When Ga₃Cu₂Mg₃ [Cmcm, #63] is calculated with DFT-r2SCAN, the real relative permittivity (n² − k²) at 633 nm is -16 and the Im(ε) at 633 nm is 21. When SnNiZr half-Heusler is calculated with DFT-r2SCAN, the enthalpy of formation is -0.75 eV atom⁻¹. When Mg14NiVO16 [P4/mmm] is calculated with DFT-r2SCAN, the magnetic transition temperature (MFA) is 242 K and the paramagnetic Curie–Weiss temperature is -207 K. When Pt₆TiNb [P4/mmm, #123] is calculated with PBEsol+DMFT, the max. long-lived d moment (PM state) is 0.290 μB, the max. d-shell μ_inst is 1.716 μB and the quasi-particle mass in units of the bare band mass is 1.161.